When a (1 1 1) slab of As2 Cu1 La1 [P4/nmm, #129] is calculated with r2SCAN+rVV10, the surface energy is 1.16 J/m².
When Sn4S7Te [Pm] is calculated with vdW-DF3-opt1, the volume is 23.9 Å³ per atom.
When Zn(BH4)2 [I4122] is calculated with r²SCAN, the energy above hull is 6 meV/atom, the cohesive energy is 3.02 eV/atom and the density is 1.10 g/cm³.
We ran r2SCAN+rVV10 on glassy Si0.84Mg0.16OxNy (N/(N+O) = 0.49) (remark: a learned potential made the glass) and found that its density is 2.82 g/cm³.
When a random alloy of LaCu0.875Al0.125O3 [R-3c, #167] is calculated with r²SCAN, the mean sizes of spin moments in atomic spheres (Cu) is 0.74 μB.
We ran r2SCAN+rVV10 on a (10-11) slab of ordered HgTe0.8Se0.2 [R3m, #160] and found that its surface energy is 0.32 J/m².
We ran HSE06 on CsCl-type nickel monoaluminide (shear strain of +3% between the [110] and [001] directions) and found that its calculated band gap is 0.00 eV. When unstrained NiAl (CsCl structure, Pm-3m) is measured, the band gap is 0 eV (metallic, no gap).
We ran r2SCAN+rVV10 on Cl6 Pb1 Rb2 Zn1 [R-3, #148] and found that its electron mass (in the ab plane) is 0.41 m_e and its electron mass (along c) is 0.43 m_e.